DFT results

[HSE] monoclinic hafnium dioxide, complex of W incorporated on the Hf sublattice and S incorporated on the O sublattice (remark: S_O–W_Hf(+6) may not be converged; the host may rearrange around S_O–W_Hf(+6); a level of S_O–W_Hf may be missing): metastable (7+/6+) charge transition level above the VBM = 0.04 eV, metastable (7+/6+) charge transition level below the CBM = 5.65 eV, metastable (6+/5+) charge transition level above the VBM = 1.74 eV, metastable (6+/5+) charge transition level below the CBM = 3.94 eV
[HSE] monoclinic ZrO2 (P21/c), Sr on Zr's site next to Ti on Zr's site: metastable (-/2-) charge transition level above the VBM = 1.22 eV, metastable (-/2-) charge transition level below the CBM = 3.99 eV